Computed values

Mg$_2$Si (space group Pnma, no. 62) by DFT-r2SCAN => electronic contribution to the heat capacity 0.3 J/(mol K)
K2Mo9S11 (space group R-3c) by DFT-r2SCAN => E$_{hull}$ 16 meV/atom, E$_{coh}$ 4.78 eV atom⁻¹, electronic density of states at the Fermi level N(E$_F$) 0.42 per eV per atom, unrenormalized Sommerfeld coefficient γ$_0$ 21.6 mJ/(mol K²), density ρ 4.74 g cm⁻³
AgCu$_8$ (space group Immm, no. 71) by DFT-r2SCAN => E$_{hull}$ 45 meV/atom, E$_{coh}$ 3.74 eV atom⁻¹, electronic density of states at the Fermi level N(E$_F$) 0.28 per eV per atom, unrenormalized Sommerfeld coefficient γ$_0$ 6.03 mJ/(mol K²), density ρ 9.37 g cm⁻³
GaAl5P6 (space group C222) by DFT-r2SCAN => lowest optical phonon frequency at Γ (imaginary shown as negative) 121.4 cm⁻¹, mean linear expansion coefficient α at 300 K 3.564 10⁻⁶/K, macroscopic Grüneisen parameter at 300 K 0.579, C$_P$(T = 300 K) 248.2 J/(mol K), third-law entropy at 298.15 K 251.6 J/(mol K)
ordered Sn$_{0.125}$Ge$_{0.875}$ (space group P-43m, no. 215) by DFT-r2SCAN => E$_{hull}$ 35 meV/atom, E$_{coh}$ 3.77 eV atom⁻¹, electronic density of states at the Fermi level N(E$_F$) 0.006 per eV per atom, unrenormalized Sommerfeld coefficient γ$_0$ 0.013 mJ/(mol K²), density ρ 5.35 g cm⁻³, DFT+SOC formation energy 0.035 eV atom⁻¹
Ti$_3$InMg$_2$S$_8$ (space group R-3m, no. 166) by DFT-r2SCAN => E$_{hull}$ 70 meV/atom, E$_{coh}$ 4.54 eV atom⁻¹, electronic density of states at the Fermi level N(E$_F$) 0.13 per eV per atom, unrenormalized Sommerfeld coefficient γ$_0$ 4.2 mJ/(mol K²), density ρ 3.24 g cm⁻³
layered perovskite RuSr$_2$O$_4$ (space group I4/mmm, no. 139), double counting: following, bands: pbesol, kelvin: 300 by PBEsol+DMFT at 300 K, paramagnetic => calculated paramagnetic-phase band gap from dynamical mean-field theory 0.0 eV, mass enhancement m*/m from DFT+DMFT 2.46, linear specific-heat coefficient γ (DMFT, per f.u.) 23.9 mJ/(mol K²), largest long-time local moment (z component, paramagnetic DMFT) 0.78 μ_B, largest instantaneous local magnetic moment along one axis from DMFT 1.767 μ_B; vs expt.: Sommerfeld coefficient = 38.99 mJ/(mol K²) (K2NiF4-type, specific heat)
TiIr2 (space group Cmmm) by PBEsol+DMFT => electronic specific heat coefficient C$_{el}$/T 4.245 mJ/(mol K²)